Simulation summary

LDA run on HfZrMo2N4 [P4/mmm], on the lattice of HfZrTi2N4 finished: N(E) within ~0.2 eV of E_F = 0.632 states/eV per atom
LDA run on tetragonal SrCd2Ga2 [I4/mmm] finished: N(E) within ~0.2 eV of E_F = 0.337 states/eV per atom
r2SCAN run on orthorhombic AlCu [Pmmn], cell parameters taken from PtCu finished: N(E) within ~0.2 eV of E_F = 0.243 states/eV per atom, ⟨v_F⟩ = 9.059 10⁵ m/s, Drude plasma energy ħω_p averaged over directions = 6.796 eV, product of resistivity and electron mean free path, averaged over directions = 11.02 10⁻¹⁶ Ω m²
PBEsol run on cubic Pd2Si (palladium silicide) [Fm-3m] (remark: doubtful) finished: N(E) within ~0.2 eV of E_F = 0.580 states/eV per atom, ⟨v_F⟩ = 5.597 10⁵ m/s
PBE run on cubic SrRh2 [Fd-3m] finished: N(E) within ~0.2 eV of E_F = 1.145 states/eV per atom
WC run on hexagonal ordered W0.5Mo0.5C [P-6m2] finished: N(E) within ~0.2 eV of E_F = 0.177 states/eV per atom, ⟨v_F⟩ = 5.496 10⁵ m/s
r2SCAN run on tetragonal SrAl4 [I4/mmm], cell parameters taken from SrGa4 finished: N(E) within ~0.2 eV of E_F = 0.243 states/eV per atom
AM05 run on cubic antiperovskite MgCNi3 finished: N(E) within ~0.2 eV of E_F = 0.865 states/eV per atom
PBE+D3(BJ) run on CoO2 (cobalt dioxide), isolated sheet, bilayer, 0° twist, O atop Co finished: N(E) within ~0.2 eV of E_F = 0.747 states/eV per atom, degree of spin polarisation around E_F = -78.15 %, max. atomic spin moment m_s = 0.748 Bohr magnetons, interlayer binding energy of the bilayer = 0.284 J/m2
PBE run on alpha-tin [Fd-3m], ε_biax = +4.5% in the (001) plane, all other strains zero finished: N(E) within ~0.2 eV of E_F = 0.153 states/eV per atom, ⟨v_F⟩ = 5.638 10⁵ m/s, E(ε) − E(0) = 33.10 meV atom⁻¹, average in-plane stress (tensile positive) = 2.861 GPa
PBEsol run on cubic barium ruthenate (remark: doubtful) finished: N(E) within ~0.2 eV of E_F = 0.714 states/eV per atom, max. atomic spin moment m_s = 0.745 Bohr magnetons
LDA run on cubic TaMn2Al [Fm-3m] finished: N(E) within ~0.2 eV of E_F = 0.847 states/eV per atom, ⟨v_F⟩ = 2.290 10⁵ m/s, degree of spin polarisation around E_F = -77.52 %, max. atomic spin moment m_s = 1.065 Bohr magnetons
PBE run on hexagonal close-packed nickel, (10-10)-oriented surface, film 8.6 angstroms in thickness finished: N(E) within ~0.2 eV of E_F = 1.890 states/eV per atom, degree of spin polarisation around E_F = -82.12 %, max. atomic spin moment m_s = 0.721 Bohr magnetons
LDA (VWN) run on YRu2Si2 [I4/mmm] finished: N(E) within ~0.2 eV of E_F = 0.518 states/eV per atom
LDA (VWN) run on hcp thallium, at p = 1 GPa finished: N(E) within ~0.2 eV of E_F = 0.419 states/eV per atom, ⟨v_F⟩ = 11.23 10⁵ m/s
r2SCAN+SOC run on trigonal AgCuTi2 [P3m1] finished: N(E) within ~0.2 eV of E_F = 0.743 states/eV per atom, ⟨v_F⟩ = 1.973 10⁵ m/s
r2SCAN run on tetragonal LiSnP [P4/nmm] finished: N(E) within ~0.2 eV of E_F = 0.428 states/eV per atom
PBE+rVV10L run on rhombohedral CdSiSeTe2 [R3m], ε_biax = -3.6% in the (0001) plane, all other strains zero (remark: doubtful: the k-mesh, or the interpolation on it, may be too coarse) finished: N(E) within ~0.2 eV of E_F = 0.431 states/eV per atom
revTPSS run on monoclinic RhCu2Al [P2/m], cell parameters taken from NiCu2Al finished: N(E) within ~0.2 eV of E_F = 0.379 states/eV per atom, ⟨v_F⟩ = 5.689 10⁵ m/s
r2SCAN run on NiCu2Al3 [P4/mmm] finished: N(E) within ~0.2 eV of E_F = 0.195 states/eV per atom
PBE run on cubic Pd2AgBi [Fm-3m] finished: N(E) within ~0.2 eV of E_F = 0.397 states/eV per atom, ⟨v_F⟩ = 7.191 10⁵ m/s, VRH shear modulus G = 24.79 GPa, Young's modulus E in the Hill approximation = 68.99 GPa, elastic stiffness constant C11 = 119.6 GPa, elastic stiffness constant C12 = 99.40 GPa
PBEsol run on CsCl-type LaAg finished: N(E) within ~0.2 eV of E_F = 1.065 states/eV per atom, ⟨v_F⟩ = 4.676 10⁵ m/s, Drude plasma energy ħω_p averaged over directions = 5.210 eV, product of resistivity and electron mean free path, averaged over directions = 10.13 10⁻¹⁶ Ω m²
LDA run on orthorhombic CoNi2Si6 [Immm], at p = 10 GPa finished: N(E) within ~0.2 eV of E_F = 0.128 states/eV per atom
PBE run on face-centered cubic gold finished: N(E) within ~0.2 eV of E_F = 0.273 states/eV per atom, ⟨v_F⟩ = 13.90 10⁵ m/s
PBE run on rock-salt scandium phosphide [Fm-3m] finished: N(E) within ~0.2 eV of E_F = 0.128 states/eV per atom, Drude plasma energy ħω_p averaged over directions = 3.005 eV, product of resistivity and electron mean free path, averaged over directions = 39.45 10⁻¹⁶ Ω m²
PBEsol run on HfNbN [P4/nmm] finished: N(E) within ~0.2 eV of E_F = 0.471 states/eV per atom, VRH shear modulus G = 112.3 GPa, Young's modulus E in the Hill approximation = 288.8 GPa, elastic stiffness constant C11 = 341.0 GPa, elastic stiffness constant C12 = 166.8 GPa, elastic stiffness constant C13 = 146.5 GPa
LDA run on tetragonal ZrGeSb [P4/nmm], cell parameters taken from TiGeSb finished: N(E) within ~0.2 eV of E_F = 0.290 states/eV per atom
SCAN run on rhombohedral LuWAs3 [R-3c], at p = 8 GPa finished: N(E) within ~0.2 eV of E_F = 0.623 states/eV per atom
PBE run on rhombohedral ordered CdS0.5Se0.5 [R-3m], ε_biax = +1.6% in the (0001) plane, all other strains zero (remark: doubtful: the average over energy may be far from the value at the Fermi level itself, and can even change the other way) finished: N(E) within ~0.2 eV of E_F = 0.115 states/eV per atom
PBE run on tetragonal W2RuCu [I4/mmm] finished: N(E) within ~0.2 eV of E_F = 0.847 states/eV per atom, ⟨v_F⟩ = 3.309 10⁵ m/s
r2SCAN run on delta-AuSn [P63/mmc] finished: N(E) within ~0.2 eV of E_F = 0.314 states/eV per atom, ⟨v_F⟩ = 12.02 10⁵ m/s
PBEsol run on B1 cadmium oxide, +2.4% [111] uniaxial strain finished: N(E) within ~0.2 eV of E_F = 0.045 states/eV per atom, E(ε) − E(0) = 3.007 meV atom⁻¹, uniaxial stress (+ tensile, − compressive) = 3.181 GPa